Ba2AuSe (Pmmn) | r²SCAN+rVV10 | S_vib(50 K): 46.4 J/(mol K) | S_vib(100 K): 100.8 J/(mol K) | S_vib(200 K): 165.6 J/(mol K) | S_vib(298 K): 204.4 J/(mol K) | S_vib(600 K): 274.0 J/(mol K) | S_vib(1000 K): 324.8 J/(mol K)
Rb2AgNbS4 (Fddd, #70) | r²SCAN+rVV10 | S_vib(50 K): 62.4 J/(mol K) | S_vib(100 K): 137.6 J/(mol K) | S_vib(200 K): 242.4 J/(mol K) | S_vib(298 K): 313.6 J/(mol K) | S_vib(600 K): 447.2 J/(mol K) | S_vib(1000 K): 547.2 J/(mol K)
MnPtSe4 (C2/m, #12) | r²SCAN+rVV10 | S_vib(50 K): 23.4 J/(mol K) | S_vib(100 K): 71.4 J/(mol K) | S_vib(200 K): 152.4 J/(mol K) | S_vib(298 K): 207.0 J/(mol K) | S_vib(600 K): 308.4 J/(mol K) | S_vib(1000 K): 384.0 J/(mol K)
MgTi2VO6 (R3, #146) | r²SCAN+U | S_vib(50 K): 3 J/(mol K) | S_vib(100 K): 23 J/(mol K) | S_vib(200 K): 89 J/(mol K) | S_vib(298 K): 155 J/(mol K) | S_vib(600 K): 303 J/(mol K) | S_vib(1000 K): 424 J/(mol K)
Mg2ZnBi2 (Ibam, #72) | r²SCAN+rVV10 | S_vib(50 K): 42.5 J/(mol K) | S_vib(100 K): 97.5 J/(mol K) | S_vib(200 K): 172.0 J/(mol K) | S_vib(298 K): 219.5 J/(mol K) | S_vib(600 K): 305.0 J/(mol K) | S_vib(1000 K): 368.5 J/(mol K)
Li2CrCl4 (C2/m, #12) | r²SCAN+U | S_vib(50 K): 21.7 J/(mol K) | S_vib(100 K): 73.5 J/(mol K) | S_vib(200 K): 163.1 J/(mol K) | S_vib(298 K): 225.4 J/(mol K) | S_vib(600 K): 342.3 J/(mol K) | S_vib(1000 K): 430.5 J/(mol K)
PbBiO(PO4) (P-1) | r²SCAN | S_vib(50 K): 30.4 J/(mol K) | S_vib(100 K): 75.2 J/(mol K) | S_vib(200 K): 146.4 J/(mol K) | S_vib(298 K): 200.8 J/(mol K) | S_vib(600 K): 316.8 J/(mol K) | S_vib(1000 K): 412.0 J/(mol K)
Zr5Sb3S (P63/mcm) | r²SCAN | S_vib(50 K): 31.5 J/(mol K) | S_vib(100 K): 107.1 J/(mol K) | S_vib(200 K): 229.5 J/(mol K) | S_vib(298 K): 311.4 J/(mol K) | S_vib(600 K): 463.5 J/(mol K) | S_vib(1000 K): 577.8 J/(mol K)
MgZnSe2 (Cm, #8) | r²SCAN+rVV10 | S_vib(50 K): 18.0 J/(mol K) | S_vib(100 K): 49.2 J/(mol K) | S_vib(200 K): 100.8 J/(mol K) | S_vib(298 K): 136.8 J/(mol K) | S_vib(600 K): 204.0 J/(mol K) | S_vib(1000 K): 254.4 J/(mol K)
CsErZnTe3 (Cmcm, #63) | r²SCAN+rVV10 | S_vib(50 K): 58.8 J/(mol K) | S_vib(100 K): 132.6 J/(mol K) | S_vib(200 K): 226.8 J/(mol K) | S_vib(298 K): 285.0 J/(mol K) | S_vib(600 K): 388.2 J/(mol K) | S_vib(1000 K): 464.4 J/(mol K)
Cs3Lu2Cl9 (R-3c) | r²SCAN+rVV10 | S_vib(50 K): 120 J/(mol K) | S_vib(100 K): 269 J/(mol K) | S_vib(200 K): 472 J/(mol K) | S_vib(298 K): 602 J/(mol K) | S_vib(600 K): 841 J/(mol K) | S_vib(1000 K): 1018 J/(mol K)
L12 Fe3Ge | r²SCAN | S_vib(50 K): 5.6 J/(mol K) | S_vib(100 K): 28.8 J/(mol K) | S_vib(200 K): 77.2 J/(mol K) | S_vib(298 K): 112.4 J/(mol K) | S_vib(600 K): 179.2 J/(mol K) | S_vib(1000 K): 229.6 J/(mol K)
copper iodide (CuI) (P-3m1, #164) | r²SCAN+rVV10 | S_vib(50 K): 19.8 J/(mol K) | S_vib(100 K): 44.6 J/(mol K) | S_vib(200 K): 76.0 J/(mol K) | S_vib(298 K): 95.2 J/(mol K) | S_vib(600 K): 129.6 J/(mol K) | S_vib(1000 K): 155.0 J/(mol K) [observed: CuI (F-43m): standard entropy = 96.7 J/(mol K) (298 K)]
francisite-type ErCu3O2(SeO3)2Cl | r²SCAN | S_vib(50 K): 39 J/(mol K) | S_vib(100 K): 114 J/(mol K) | S_vib(200 K): 249 J/(mol K) | S_vib(298 K): 356 J/(mol K) | S_vib(600 K): 582 J/(mol K) | S_vib(1000 K): 765 J/(mol K)
half-Heusler DyNiSb | r²SCAN | S_vib(50 K): 10.8 J/(mol K) | S_vib(100 K): 38.7 J/(mol K) | S_vib(200 K): 81.9 J/(mol K) | S_vib(298 K): 110.1 J/(mol K) | S_vib(600 K): 161.1 J/(mol K) | S_vib(1000 K): 199.2 J/(mol K)
zirconium(IV) sulfide (ZrS2) (P21/m, #11) | r²SCAN | S_vib(50 K): 5.4 J/(mol K) | S_vib(100 K): 21.0 J/(mol K) | S_vib(200 K): 54.3 J/(mol K) | S_vib(298 K): 79.8 J/(mol K) | S_vib(600 K): 129.0 J/(mol K) | S_vib(1000 K): 166.8 J/(mol K) [observed: ZrS2 (P-3m1): standard entropy = 18.7 cal/(mol K) (298 K)]